First-principles data

Fe₇Ti₅O₁₈ (P1), element: Fe by PBEsol+U+V (U and V by linear response) => highest PBEsol+U+V on-site magnetic moment 3.90 Bohr magnetons